Crystal & Symmetry & Theory & Electrons' deformation potential [eV] \\
\hline
CaB2C6 & Fmm2 & strained cells' levels (r2SCAN, without spin-orbit coupling) & 3.7 \\
zinc molybdenum oxide (Zn$_2$Mo$_3$O$_8$) & P6$_3$mc & strained cells' levels (r2SCAN, without spin-orbit coupling) & 0.8 \\